DFT (PBEsol) run on YbSi3 (I4/mmm), B_i^{0}, supercell size: 64 atoms finished: density of states within about 0.4 eV of the Fermi level = 0.755 states/eV per atom
r2SCAN meta-GGA run on ordered TaNbVAs0.5P2.5 (Cm) finished: density of states within about 0.4 eV of the Fermi level = 0.301 states/eV per atom, energy of mixing from Ta2Nb4AsP5 and Ta2V4AsP5 in the Cm structure = 14.99 meV/atom